BeCu2GeS4 in I-42m, #121, temperature: 300 K by r2SCAN → κ_L 9.2 W/(m·K), κ_lat without phonon-isotope scattering 9.3 W/(m·K), κ_lat (grain size 100 nm) 4.1 W/(m·K), thermal diffusivity due to phonons 4.4 mm²/s, constant-volume heat capacity 2.09 MJ/(m³ K), C_v-weighted anharmonic phonon linewidth as % of frequency 2.1
GaAlIn2B2As6 in P1, #1 by PBEsol → formation energy from the elements -0.06 eV per atom
HgF in I4/mmm by PET-MAD (a learned potential that was trained on r2SCAN), at its own relaxed structure and not DFT's → formation energy from the elements -1.37 eV per atom; vs observed: formation enthalpy -492 kJ/mol for Hg2F2 (tetragonal, 298 K)
orthorhombic MgB12C2, temperature: 600 K by r2SCAN → a-axis κ_ph within one 100 nm crystallite 14 W/(m·K), κ_L along b in a single 100 nm grain 8.2 W/(m·K), κ_L ∥ c (within one 100 nm grain) 14 W/(m·K)
Y2NiAs2 in P63/mmc by r2SCAN (remark: metallic, and in good metals electrons carry most of the heat) → ratio of bulk to shear moduli (K/G) 1.86, longitudinal elastic wave velocity (v_l) 5.29 km/s, shear wave velocity 2.96 km/s, average speed of sound 3.30 km/s, Debye temperature 358 K, κ_ph,min 0.83 W/(m·K)
DyPdBi in F-43m by r2SCAN (remark: may be too low, without LO-TO splitting) → maximum phonon wavenumber 146 cm⁻¹
Au2YSi2 in I4/mmm, #139 by PBEsol → mass density 9.94 g/cm3, energy above the lowest-energy combination of other phases -21 meV per atom, density of states at the Fermi energy 0.24 per eV per atom
SrPb(OH)2Br2 in Cm by r2SCAN → E_above_hull 0.0 meV per atom, cohesive energy 3.90 eV per atom, mass density 5.19 g/cm3, formation energy E_f calculated with spin–orbit coupling (SOC) -1.657 eV per atom
ZrGeO4 in Cmmm by PBEsol → polycrystalline shear wave velocity 4.348 km/s, elastic-constant Debye temperature T_D 646.5 K
Mg2Cd3Se3Te2 in R3m, -2.4% uniaxial strain along [0001] by PBEsol → E(ε) − E(0) 2.792 meV per atom, uniaxial normal stress (compression negative) -1.224 GPa
Hf10AuSn7 in P-31m by r2SCAN → mean interband ε″ (800–2500 nm) 32
Ca2CuF6 in Cmce by r2SCAN+U → E_above_hull 4 meV per atom, mass density 3.71 g/cm3
Cd2SeTe (001) covered by indium bismuthide by r2SCAN with HSE06 band edges (remark: this method failed its lab check) → Φ_Bn -0.10 eV, Φ_Bp 1.20 eV
MgCd3Te4 in P-43m by r2SCAN+rVV10 shifted to the HSE06 gap → static index of refraction (electronic only) 2.56, electronic contribution to the dielectric constant 6.56, optical constant n at 589 nm 2.92, photon energy at which the direct absorption coefficient reaches 1 μm⁻¹ 2.02 eV, theoretical E_onset − E_g 0.03 eV, photon energy at which the direct absorption coefficient reaches 10 μm⁻¹ 3.14 eV
zinc-blende beryllium telluride (110)/antifluorite sodium oxide (110) by r2SCAN+rVV10 → work of separation W_sep 1.79 J/m2, smallest cross-interface atomic separation 1.49 angstrom, dipole-induced potential shift at the interface 3.56 eV
rhombohedral Bi2Te2S (0001)/rhombohedral RbYS2 (0001) by r2SCAN+rVV10 → work of separation W_sep 0.23 J/m2, smallest cross-interface atomic separation 3.83 angstrom
Ga2InAg3 in Pmmn, #59 by r2SCAN → plasma frequency ω_p 6.84 eV, root-mean-square Fermi velocity 10.4 ×10⁵ m/s, ρλ 11.8 ×10⁻¹⁶ Ω m², lowest free-carrier plasma energy 6.27 eV, maximum plasma energy ħω_p 7.31 eV, ρλ along the most favorable axis 10.5 ×10⁻¹⁶ Ω m²
Er11Co4Al9 in Cmmm by r2SCAN (remark: 4f moments left out; the magnetic order is undecided) → highest magnetic moment on any atom 0.95 μB, magnetization 0.00 T, unsigned degree of spin polarisation at E_F 0.00 %, ferromagnetic stabilization energy relative to the lowest competing magnetic order -6 meV per magnetic atom
tetragonal silver gallium selenide (110)/orthorhombic strontium stannate (001) by r2SCAN+rVV10 → work of separation W_sep 1.17 J/m2, smallest cross-interface atomic separation 1.89 angstrom, dipole-induced potential shift at the interface 0.80 eV
Mn5SiB2 in I4/mcm by r2SCAN → on-site magnetic moment m_Si -0.16 μB, on-site magnetic moment m_B -0.16 μB
In2ScFeO6 in R3, #146 by HSE06 → theoretical VBM–CBM gap 3.90 eV
Nb2BS MAX phase by r2SCAN → interband imaginary permittivity ε″ at 3 eV 12, interband imaginary permittivity ε″ at 5 eV 12
Au3Cu2Pd2 in C2/m, #12 by r2SCAN → mean interband ε″ (800–2500 nm) 28
MgCu2K3F9 in P4/mmm, #123 by HSE06 → theoretical minimum direct energy gap 3.35 eV
SnGaAgSe4 in I-4, #82, Sn-119 Moessbauer spectrometry by r2SCAN+rVV10 → chemical isomer shift of tin relative to SnO2 or CaSnO3 1.66 mm/s, electric quadrupole splitting at the tin nucleus 0.18 mm/s, tin electric field gradient (V_zz) -2.11 ×10²¹ V/m², asymmetry parameter η of the Sn EFG tensor 0.00
tetragonal Cs2HgO2 (001)/cubic strontium zirconate (100) by r2SCAN+rVV10 → work of separation W_sep 1.44 J/m2, smallest cross-interface atomic separation 2.25 angstrom, dipole-induced potential shift at the interface -3.76 eV
SrNaP3O9 in P-1, #2 by r2SCAN → P 3p PDOS per atom integrated over occupied states 1.1, occupied P 3p band center relative to the valence band maximum -5.35 eV, O 2p PDOS per atom integrated over occupied states 5.0, occupied O 2p band center relative to the valence band maximum -2.54 eV
CrNa3H7 in Cm, #8 by r2SCAN shifted to the HSE06 gap → photon energy at which the direct absorption coefficient reaches 1 μm⁻¹ 4.80 eV, theoretical E_onset − E_g 0.28 eV, photon energy at which the direct absorption coefficient reaches 10 μm⁻¹ 5.77 eV, coefficient of direct absorption for 589 nm light 0.00 per μm, ideal solar cell efficiency η (thickness L = 0.5 μm, direct absorption) 0.0 %
Pd12PtCu3 in P4/mmm by r2SCAN → N(E_F) with SOC 1.23 per eV per atom
Ca3Pt2Ge2 in Pbcm by r2SCAN → NN Pt–Ge separation 2.54 angstrom, NN Ca–Pt separation 3.00 angstrom, NN Ca–Ge separation 3.02 angstrom
YLa2Ge in P4/mmm, #123 by HSE06 → atomic volume 28.2 Å³/atom
C6H8O4 in P1, #1, external pressure of 4 GPa by rev-vdW-DF2 (remark: doubtful) → electron effective mass m* 2.45 mₑ